First-principles data

We ran PET-OMat-S (machine-learned potential) on Ta3Ir (Pm-3n) and found that its formation energy is -0.48 eV/atom.
When Ti3VN4 (Cmmm) is calculated with r2SCAN, the bulk modulus is 283 GPa.
When Ra2AcSbO6 (R-3) is calculated with r2SCAN shifted to the HSE06 gap, the refractive index at 589 nm (across c) is 1.99 and the refractive index at 589 nm (along c) is 1.98.
We ran r2SCAN on K2Ac2Hf3O10 (I4/mmm) and found that its distance to the next valence band is 0.00 eV.
We ran r2SCAN on Mg2Pt3Sn2 (R3m) and found that its mean Bader charge (Mg) is 1.63 e, its mean Bader charge (Pt) is -1.50 e and its mean Bader charge (Sn) is 0.61 e.
When Sc_Ga–P_N in wurtzite gallium mononitride (P6_3mc) is calculated with HSE06 (remark: P_N–Sc_Ga(+6) can rearrange into a lower defect; P_N–Sc_Ga(+6) may not be converged), the metastable transition level above valence band (+6/+5) is 0.46 eV and the metastable transition level below conduction band (+6/+5) is 2.74 eV.
We ran r2SCAN on V2MnFe (P4/mmm) and found that its interband ε2 (3 eV) is 20 and its interband ε2 (5 eV) is 9.8.
We ran r2SCAN on strontium acetylide-II and found that its bulk modulus is 48 GPa.
When Na5Au3Hf4O12 (Cmcm) is calculated with r2SCAN, the theoretical band gap is 2.46 eV.
When Be2B2O5 (Cmc2_1) is calculated with r2SCAN, the bulk modulus is 185 GPa.
When V_F in palladium(IV) fluoride (Fdd2) (Wyck. 16b, frac. coords. 0.11 0.09 0.78) is calculated with DD-RSH-CAM, the transition level above valence band (+1/0) is 0.44 eV, the transition level below conduction band (+1/0) is 5.08 eV, the transition level above valence band (0/-1) is 5.27 eV and the transition level below conduction band (0/-1) is 0.25 eV.
We ran r2SCAN on Sr3La2N4 (C2/m) and found that its nearest neighbours (La–N) is 2.38 Å and its nearest neighbours (Sr–N) is 2.61 Å.
When holmium oxysulfate (C2/c) is calculated with r2SCAN, the nearest neighbours (S–O) is 1.47 Å and the nearest neighbours (Ho–O) is 2.22 Å.
When CaVSi2O7 (C2) is calculated with HSE06, the theoretical band gap is 3.06 eV.
We ran r2SCAN on SrCaAuZn (Amm2) and found that its mean Bader basin volume (Sr) is 21.7 Å³, its mean Bader basin volume (Ca) is 17.2 Å³, its mean Bader basin volume (Au) is 40.2 Å³ and its mean Bader basin volume (Zn) is 33.0 Å³.
When InGa2AlSb4 (I-4) is calculated with SOGGA, the lowest optical phonon at the zone centre (negative if imaginary) is 44.34 cm⁻¹.